{"compound": "Hf₂Ti₃C₄", "space_group": "C2/m, #12", "method": "DFT (r2SCAN)", "distance to the convex hull [meV atom⁻¹]": 51, "energy of cohesion [eV/atom]": 7.30, "DOS(EF) [per eV per atom]": 0.25, "band value of the electronic specific heat coefficient [mJ/(mol K²)]": 5.40, "mass per unit volume [g cm⁻³]": 8.26, "DFT+SOC formation energy [eV/atom]": -0.941}
{"compound": "BaPd2Sn2", "space_group": "P21/m", "method": "DFT (r2SCAN)", "distance to the convex hull [meV atom⁻¹]": 0.0, "energy of cohesion [eV/atom]": 4.10, "DOS(EF) [per eV per atom]": 0.49, "band value of the electronic specific heat coefficient [mJ/(mol K²)]": 5.80, "mass per unit volume [g cm⁻³]": 7.96, "DFT+SOC formation energy [eV/atom]": -0.748}
{"compound": "Hf₂Pd", "space_group": "I4/mmm, #139", "method": "PBEsol+DMFT", "electronic specific heat coefficient [mJ/(mol K²)]": 4.590}
{"compound": "BaP₂", "space_group": "P2₁/c, #14", "method": "r²SCAN+rVV10", "vib. entropy (50 K) [J/(mol K)]": 16.5, "vib. entropy (100 K) [J/(mol K)]": 40.8, "vib. entropy (200 K) [J/(mol K)]": 78.3, "vib. entropy (298 K) [J/(mol K)]": 104.7, "vib. entropy (600 K) [J/(mol K)]": 154.2, "vib. entropy (1000 K) [J/(mol K)]": 192.0}